{"compound": "ScRhGaAl4", "space_group": "P4/mmm", "method": "r2SCAN meta-GGA", "conventional cell volume [Å³]": 117.3, "number of atoms in the cell": 7, "volume per atom [Å³]": 16.75}
{"compound": "tetragonal AuI", "space_group": "I4_1/amd", "method": "r2SCAN+D4", "conventional cell volume (16 atoms) [Å³]": 563.2, "volume per atom [Å³]": 35.20}
{"compound": "orthorhombic SSnO4", "space_group": "Cmmm", "method": "PET-OMAD-S (machine-learned potential)", "conventional cell volume [Å³]": 132.5, "number of formula units Z": 2}
{"compound": "hexagonal NbN", "space_group": "P-62m", "method": "r2SCAN meta-GGA", "conventional cell volume [Å³]": 68.77, "number of atoms in the cell": 6}
{"compound": "orthorhombic perovskite ZrSrO3", "space_group": "Pnma", "method": "MACE-MPA-0 (machine-learned potential)", "conventional cell volume [Å³]": 287.3, "number of atoms in the cell": 20, "volume per atom [Å³]": 14.36}
{"compound": "tetragonal Ti3Si", "space_group": "P4_2/n", "method": "MACE-MPA-0 (machine-learned potential)", "conventional cell volume (Z = 8) [Å³]": 519.0}
{"compound": "tetragonal Ti2CaBaO6", "space_group": "P4/mmm", "method": "DFT (PBEsol)", "conventional cell volume [Å³]": 119.4, "number of formula units Z": 1}
{"compound": "SO2F2", "space_group": "Fmm2", "method": "r2SCAN+rVV10", "conventional cell volume [Å³]": 272.8, "number of atoms in the cell": 20}
{"compound": "orthorhombic MoW6", "space_group": "Fmmm", "method": "DFT (PBEsol)", "conventional cell volume [Å³]": 438.0, "number of atoms in the cell": 28}
{"compound": "Tl2CoF4", "space_group": "I4/mmm", "method": "r2SCAN meta-GGA", "conventional cell volume [Å³]": 234.8, "number of formula units Z": 2, "volume per atom [Å³]": 16.77}
{"compound": "monoclinic C4N4S4", "space_group": "C2/m", "method": "HSE06+D3", "conventional cell volume [Å³]": 386.9, "number of atoms in the cell": 24}
{"compound": "monoclinic CdCa4SrTe6", "space_group": "C2/m", "method": "HISS+SOC", "conventional cell volume [Å³]": 783.7, "number of atoms in the cell": 24}